First-principles data

formula & space group & functional & remark & result \\
\hline
SSeSi & No. 156 & optB86b-vdW & - & cell volume (3 atoms) 59.76 Å³ \\
zinc-blende AlN & - & DFT (PBE) & - & unit cell volume 85.84 Å³; number of formula units Z 4 \\
CaSeTe2Y2 & No. 71 & r2SCAN+rVV10 & - & unit cell volume 334.2 Å³; number of atoms in the cell 12 \\
AgNb2O6 & No. 60 & DFT (r2SCAN) & - & cell volume V 445.0 Å³; number of atoms in the cell 36 \\
BiCs3 & No. 225 & DFT (PBE) & - & conventional cell volume 862.2 Å³; number of formula units Z 4 \\
MnO6SnV2 & No. 11 & PBE+U & - & volume of the unit cell (Z = 2) 221.2 Å³ \\
Hf2NiSi2 & No. 12 & HSE12s & - & cell volume 309.8 Å³; number of formula units Z 4 \\
GaIn3Mg2 & No. 25 & DFT (r2SCAN) & - & volume of the unit cell 137.9 Å³; number of formula units Z 1 \\
InScO3 & P63/mmc & DFT (PBEsol) & - & volume of the unit cell 126.9 Å³; number of formula units Z 2 \\
Au2CdSe4Sn & No. 121 & SevenNet-l3i5 (machine-learned potential) & - & cell volume V (16 atoms) 467.2 Å³ \\
Pa3Os2RhP3 & P-6m2 & DFT (r2SCAN) & - & cell volume 164.1 Å³; number of formula units Z 1 \\
Ga2O8P2Sn & No. 147 & r2SCAN+rVV10 & - & unit cell volume (13 atoms) 189.1 Å³ \\
CoGeMn & No. 194 & DFT (r2SCAN) & doubtful & conventional cell volume 76.41 Å³; number of formula units Z 2 \\
CdZn5O6 & P31m & PET-MAD-S 1.6+D3(BJ) (machine-learned potential) & - & unit-cell volume (Z = 1) 147.8 Å³; volume per atom 12.31 Å³ \\
CoGeMg & No. 129 & DFT (PBEsol) & - & cell volume (Z = 2) 90.34 Å³ \\
CuFe3Si4 & No. 146 & DFT (r2SCAN) & - & cell volume V (hexagonal axes, Z = 3) 265.7 Å³ \\
Bi2BrInO4 & No. 123 & hybrid DFT (HSE06) & - & unit cell volume (8 atoms) 134.6 Å³ \\
AlTi & No. 129 & DFT (PBEsol) & - & unit cell volume (4 atoms) 64.39 Å³; volume per atom 16.10 Å³ \\
Cl6PtTl2 & No. 225 & DFT (r2SCAN) & - & unit cell volume (Z = 4) 954.2 Å³ \\
CdMg5S6 & P3m1 & DFT (r2SCAN) & - & unit cell volume (12 atoms) 276.6 Å³ \\
Se4TiZr & No. 115 & PET-OMAD-S (machine-learned potential) & - & cell volume 132.1 Å³; number of formula units Z 1 \\
LaN3Zr2 & No. 71 & DFT (r2SCAN) & - & unit-cell volume 167.4 Å³; number of atoms in the cell 12 \\
AlAsIn3Sb3 & No. 6 & MACE-MPA-0 (machine-learned potential) & - & cell volume V (8 atoms) 261.0 Å³ \\
AlIn2N3 & No. 164 & DFT (r2SCAN) & - & volume of the unit cell 66.93 Å³; number of formula units Z 1; volume per atom 11.16 Å³ \\